First-principles data

PtSnF6 (space group C2/m, No. 12) by r2SCAN+rVV10 => vib. entropy (50 K) 26.4 J/(mol K), vib. entropy (100 K) 72.8 J/(mol K), vib. entropy (200 K) 151.2 J/(mol K), vib. entropy (298 K) 212.0 J/(mol K), vib. entropy (600 K) 336.8 J/(mol K), vib. entropy (1000 K) 435.2 J/(mol K)
MnAsO4·H2O (space group C2/c) by r2SCAN+U => vib. entropy (100 K) 31.5 J/(mol K), vib. entropy (200 K) 86.4 J/(mol K), vib. entropy (298 K) 135.0 J/(mol K), vib. entropy (600 K) 246.6 J/(mol K), vib. entropy (1000 K) 343.8 J/(mol K)
RaFe2Se4 (space group I4/m, No. 87) by r2SCAN+rVV10 => vib. entropy (50 K) 53.9 J/(mol K), vib. entropy (100 K) 121.8 J/(mol K), vib. entropy (200 K) 218.4 J/(mol K), vib. entropy (298 K) 282.8 J/(mol K), vib. entropy (600 K) 401.1 J/(mol K), vib. entropy (1000 K) 489.3 J/(mol K)
Nb2O2F3 (space group C2/c, No. 15) by DFT (r2SCAN) => vib. entropy (50 K) 7.0 J/(mol K), vib. entropy (100 K) 30.8 J/(mol K), vib. entropy (200 K) 89.6 J/(mol K), vib. entropy (298 K) 140.7 J/(mol K), vib. entropy (600 K) 249.2 J/(mol K), vib. entropy (1000 K) 334.6 J/(mol K)
FeCl3 (space group P312, No. 149) by r2SCAN+U+rVV10 => vib. entropy (50 K) 13.6 J/(mol K), vib. entropy (100 K) 41.6 J/(mol K), vib. entropy (200 K) 91.6 J/(mol K), vib. entropy (298 K) 127.2 J/(mol K), vib. entropy (600 K) 194.0 J/(mol K), vib. entropy (1000 K) 244.4 J/(mol K); vs expt.: FeCl3 (trigonal, R-3): standard entropy = 142 J/(mol K)
Y6PdBr10 (space group P-1, No. 2) by r2SCAN+rVV10 => vib. entropy (50 K) 126 J/(mol K), vib. entropy (100 K) 309 J/(mol K), vib. entropy (200 K) 564 J/(mol K), vib. entropy (298 K) 726 J/(mol K), vib. entropy (600 K) 1018 J/(mol K), vib. entropy (1000 K) 1232 J/(mol K)
SrAg2SiS4 (space group I222) by DFT (r2SCAN) => vib. entropy (50 K) 50.4 J/(mol K), vib. entropy (100 K) 116.8 J/(mol K), vib. entropy (200 K) 215.2 J/(mol K), vib. entropy (298 K) 284.0 J/(mol K), vib. entropy (600 K) 415.2 J/(mol K), vib. entropy (1000 K) 515.2 J/(mol K)
Mg2FeTeO6 (space group P1, No. 1) by r2SCAN+U => vib. entropy (50 K) 6 J/(mol K), vib. entropy (100 K) 30 J/(mol K), vib. entropy (200 K) 98 J/(mol K), vib. entropy (298 K) 163 J/(mol K), vib. entropy (600 K) 310 J/(mol K), vib. entropy (1000 K) 431 J/(mol K)
inverse perovskite Sr3GeO (space group Pnma, No. 62) by r2SCAN+rVV10 => vib. entropy (50 K) 26.0 J/(mol K), vib. entropy (100 K) 72.0 J/(mol K), vib. entropy (200 K) 141.0 J/(mol K), vib. entropy (298 K) 186.5 J/(mol K), vib. entropy (600 K) 271.0 J/(mol K), vib. entropy (1000 K) 334.0 J/(mol K)
CaPdVO5 (space group P-1, No. 2) by DFT (r2SCAN) => vib. entropy (50 K) 10.4 J/(mol K), vib. entropy (100 K) 40.8 J/(mol K), vib. entropy (200 K) 108.0 J/(mol K), vib. entropy (298 K) 162.4 J/(mol K), vib. entropy (600 K) 281.6 J/(mol K), vib. entropy (1000 K) 377.6 J/(mol K)
SrLa2ZrO6 (space group R3, No. 146) by DFT (r2SCAN) => vib. entropy (50 K) 20 J/(mol K), vib. entropy (100 K) 68 J/(mol K), vib. entropy (200 K) 165 J/(mol K), vib. entropy (298 K) 242 J/(mol K), vib. entropy (600 K) 400 J/(mol K), vib. entropy (1000 K) 524 J/(mol K)
Co2MnSe4 (space group Fd-3m, No. 227) by DFT (r2SCAN) => vib. entropy (50 K) 15.4 J/(mol K), vib. entropy (100 K) 60.2 J/(mol K), vib. entropy (200 K) 147.0 J/(mol K), vib. entropy (298 K) 209.3 J/(mol K), vib. entropy (600 K) 326.2 J/(mol K), vib. entropy (1000 K) 414.4 J/(mol K)
Cu2ZnSnTe2Se2 (space group Fmm2) by r2SCAN+rVV10 => vib. entropy (50 K) 51.2 J/(mol K), vib. entropy (100 K) 130.4 J/(mol K), vib. entropy (200 K) 246.4 J/(mol K), vib. entropy (298 K) 320.8 J/(mol K), vib. entropy (600 K) 457.6 J/(mol K), vib. entropy (1000 K) 559.2 J/(mol K)
La2O(CN2)2 (space group C2/c, No. 15) by DFT (r2SCAN) => vib. entropy (50 K) 13.5 J/(mol K), vib. entropy (100 K) 49.5 J/(mol K), vib. entropy (200 K) 123.3 J/(mol K), vib. entropy (298 K) 181.8 J/(mol K), vib. entropy (600 K) 304.2 J/(mol K), vib. entropy (1000 K) 406.8 J/(mol K)
Zr3WN6 (space group Cmc2_1, No. 36) by DFT (r2SCAN) => vib. entropy (50 K) 10 J/(mol K), vib. entropy (100 K) 42 J/(mol K), vib. entropy (200 K) 116 J/(mol K), vib. entropy (298 K) 181 J/(mol K), vib. entropy (600 K) 326 J/(mol K), vib. entropy (1000 K) 446 J/(mol K)
CsNO3 (space group P3_1, No. 144) by DFT (r2SCAN) => vib. entropy (50 K) 30.5 J/(mol K), vib. entropy (100 K) 68.5 J/(mol K), vib. entropy (200 K) 116.5 J/(mol K), vib. entropy (298 K) 148.5 J/(mol K), vib. entropy (600 K) 215.0 J/(mol K), vib. entropy (1000 K) 272.0 J/(mol K); vs expt.: standard entropy = 155.2 J/(mol K) (298 K)